Simulation summary

[TPSSh] tetragonal WO3 in P4/ncc, +1.5% uniaxial strain along [001]: calculated minimum direct band gap = 1.859 eV, median energy of optical excitations = 5.541 eV; vs measured: unstrained WO3 (P21/c): smallest direct gap 3.5 eV (direct optical gap, photoelectrochemical)